Calculated properties

crystal & symmetry & functional & result \\
\hline
cubic RbRuO$_3$ & No. 221 & r2SCAN+rVV10 & cell volume (5 atoms) 60.30 Å³ \\
hexagonal YCo$_2$ & No. 191 & DFT-r2SCAN & unit-cell volume (3 atoms) 52.74 Å³ \\
tetragonal Hf$_3$TiCN$_3$ & No. 99 & DFT-r2SCAN & unit cell volume (Z = 1) 90.64 Å³; volume per atom 11.33 Å³ \\
Sr3LaFe2Ta2O12 & P1 & r2SCAN+U & volume of the unit cell (20 atoms) 255.0 Å³ \\
trigonal AlSiSe$_3$ & No. 162 & r2SCAN+rVV10 & volume of the unit cell 228.0 Å³; number of formula units Z 2 \\
tetragonal MgZnO$_2$ & No. 115 & PET-OMAD-S (machine-learned potential) & unit-cell volume (4 atoms) 47.46 Å³; volume per atom 11.86 Å³ \\
NbMoSe4 & Cm & GFN1-xTB (tight binding) & cell volume V 219.9 Å³; number of atoms in the cell 12 \\
monoclinic RuPt$_2$Te$_6$ & No. 12 & vdW-DF-C09 & unit cell volume (18 atoms) 447.3 Å³ \\
orthorhombic BaCaZnTe$_3$ & No. 63 & DFT-r2SCAN & volume of the conventional unit cell (Z = 4) 808.5 Å³ \\
MnGe2 & I4/mcm & DFT-r2SCAN & unit cell volume (12 atoms) 182.4 Å³ \\
rhombohedral La$_4$InGa$_2$ & No. 166 & DFT-PBEsol & conventional cell volume (hexagonal axes) 603.1 Å³; number of formula units Z 3 \\
tetragonal Mg$_4$AuGa & No. 97 & PET-OMat-S (machine-learned potential) & unit cell volume (12 atoms) 245.5 Å³ \\